Computed values

[DFT-r2SCAN] Co12CrV3 in P4/mmm: E above hull = 79 meV atom⁻¹, cohesive energy of the solid = 4.62 eV/atom, density of states at the Fermi energy = 0.70 per eV per atom, bare electronic specific heat coefficient γ = 26.2 mJ/(mol K²), density = 8.70 g/cm³
[DFT-r2SCAN] Pd2ScY in P4/mmm: E above hull = 29 meV atom⁻¹, cohesive energy of the solid = 4.97 eV/atom, density of states at the Fermi energy = 0.59 per eV per atom, bare electronic specific heat coefficient γ = 5.60 mJ/(mol K²), density = 7.34 g/cm³
[DFT-r2SCAN] ordered Zr0.5Ti0.5Fe in P4/mmm: E above hull = 106 meV atom⁻¹, cohesive energy of the solid = 5.01 eV/atom, density of states at the Fermi energy = 0.81 per eV per atom, bare electronic specific heat coefficient γ = 3.82 mJ/(mol K²), density = 6.86 g/cm³
[DFT-r2SCAN] SnMg2LaN in P4/mmm: E above hull = 96 meV atom⁻¹, cohesive energy of the solid = 3.85 eV/atom, density of states at the Fermi energy = 0.07 per eV per atom, bare electronic specific heat coefficient γ = 0.80 mJ/(mol K²), density = 5.13 g/cm³, SOC-corrected formation energy = -0.769 eV/atom
[DFT-r2SCAN] ZrRh5In2 in I4/mmm: E above hull = 88 meV atom⁻¹, cohesive energy of the solid = 5.25 eV/atom, density of states at the Fermi energy = 0.68 per eV per atom, bare electronic specific heat coefficient γ = 12.72 mJ/(mol K²), density = 10.92 g/cm³
[DFT-r2SCAN] Al3CuRu2 in Cmmm: E above hull = 0.0 meV atom⁻¹, cohesive energy of the solid = 5.21 eV/atom, density of states at the Fermi energy = 0.32 per eV per atom, bare electronic specific heat coefficient γ = 4.56 mJ/(mol K²), density = 7.32 g/cm³
[DFT-r2SCAN] Sn2NiLa8 in C2/m: E above hull = 34 meV atom⁻¹, cohesive energy of the solid = 4.31 eV/atom, density of states at the Fermi energy = 0.84 per eV per atom, bare electronic specific heat coefficient γ = 21.8 mJ/(mol K²), density = 6.81 g/cm³, SOC-corrected formation energy = -0.435 eV/atom
[DFT-r2SCAN] Sn2Ca in R-3m: E above hull = 0.0 meV atom⁻¹, cohesive energy of the solid = 3.42 eV/atom, density of states at the Fermi energy = 0.17 per eV per atom, bare electronic specific heat coefficient γ = 1.20 mJ/(mol K²), density = 4.88 g/cm³, SOC-corrected formation energy = -0.549 eV/atom
[DFT-r2SCAN] Ag6ScLa5 in Immm: E above hull = 28 meV atom⁻¹, cohesive energy of the solid = 3.65 eV/atom, density of states at the Fermi energy = 0.83 per eV per atom, bare electronic specific heat coefficient γ = 23.4 mJ/(mol K²), density = 7.31 g/cm³
[DFT-r2SCAN] SrFeRhAs2 in I-4m2: E above hull = 37 meV atom⁻¹, cohesive energy of the solid = 4.26 eV/atom, density of states at the Fermi energy = 0.76 per eV per atom, bare electronic specific heat coefficient γ = 8.95 mJ/(mol K²), density = 6.62 g/cm³
[DFT-r2SCAN] Sr4Ru4O11 in Pm: E above hull = 103 meV atom⁻¹, cohesive energy of the solid = 5.30 eV/atom, density of states at the Fermi energy = 0.34 per eV per atom, bare electronic specific heat coefficient γ = 15.4 mJ/(mol K²), density = 6.36 g/cm³
[DFT-r2SCAN] PtPd3Sr2Sb4 in P-4m2: E above hull = 12 meV atom⁻¹, cohesive energy of the solid = 4.00 eV/atom, density of states at the Fermi energy = 0.41 per eV per atom, bare electronic specific heat coefficient γ = 9.6 mJ/(mol K²), density = 8.33 g/cm³, SOC-corrected formation energy = -0.814 eV/atom